First-principles data

CaCuIn3 (I4mm) by r²SCAN => unit-cell volume (10 atoms) 236.7 Å³
Cd3SSeTe (P3m1) by PBE+D3 => volume of the unit cell 177.0 Å³, number of atoms in the cell 6, volume per atom 29.49 Å³
Cs9Sb2I3 (P-3m1) by r2SCAN+rVV10 => cell volume (Z = 1) 972.6 Å³, volume per atom 69.47 Å³
ordered Cd0.5Hg0.25Zn0.25Se (P3m1) by GGA-PBE => unit cell volume (8 atoms) 227.9 Å³
Mg4Hg2Te3S3 (P1) by r²SCAN => unit cell volume 344.1 Å³, number of atoms in the cell 12, volume per atom 28.67 Å³
Al5PtNi2 (I4/mmm) by PET-OMat-S (machine-learned potential) => conventional cell volume 217.1 Å³, number of atoms in the cell 16
cubic perovskite thallium magnesium fluoride by r2SCAN+rVV10 => unit cell volume 66.85 Å³, number of formula units Z 1
Ga6NPAs4 (Pm) by GGA-PBEsol => unit cell volume (Z = 1) 240.5 Å³, volume per atom 20.04 Å³
Sr3Sc2Cu2O5Se2 (I4/mmm) by GGA-PBEsol => cell volume V (28 atoms) 439.3 Å³
WTaCSi (P3m1) by GGA-PBE => unit cell volume (4 atoms) 52.85 Å³
GaBN2 (P-4m2) by B3LYP => volume of the conventional unit cell 34.15 Å³, number of atoms in the cell 4
Ra2Mg16In (R3m) by r²SCAN => cell volume (hexagonal axes, Z = 3) 1542 Å³
TlCdInI5Br (P1) by HSE => unit cell volume (9 atoms) 380.0 Å³
Zr3FeAl3Si2 (P-62m) by PET-OMat-S (machine-learned potential) => cell volume 149.0 Å³, number of formula units Z 1
Sr3NiO4 (R-3c) by GGA-PBEsol => volume of the conventional unit cell (hexagonal axes, Z = 6) 724.0 Å³, volume per atom 15.08 Å³
Co2NiPd6 (C2/m) by r²SCAN => unit cell volume (18 atoms) 248.6 Å³